Simulation summary

* Ga2S2Se (I41md): WC unit cell volume (20 atoms) 495.0 Å³
* SrSc2Pd9 (R-3m): r²SCAN cell volume (hexagonal axes, Z = 3) 640.8 Å³
* trigonal Sr3Al3Si2NbO14 (P321): r²SCAN unit-cell volume (23 atoms) 294.3 Å³
* CaBi2S4 (R-3m): SevenNet-0+D3(BJ) (machine-learned potential) volume of the unit cell (hexagonal axes) 519.1 Å³, number of atoms in the cell 21, volume per atom 24.72 Å³
* monoclinic Ca2B2O5 (P2_1/c): r²SCAN unit-cell volume 427.0 Å³, number of atoms in the cell 36
* cubic Bi3Th (Pm-3m): r²SCAN unit-cell volume (Z = 1) 121.6 Å³
* monoclinic Li2NiC2O6 (P2_1/c): r²SCAN cell volume 216.9 Å³, number of formula units Z 2
* trigonal SnHf2S3Se3 (P3m1): HSE06+D3(BJ) cell volume (Z = 1) 201.3 Å³, volume per atom 22.37 Å³